Crystal; Symmetry; Functional; Unsigned on-site spin magnetic moment (Mn, w/ SOC) [μ_B]
LiTlMn₂Cl₆; C2/c; r²SCAN+U+rVV10; 4.32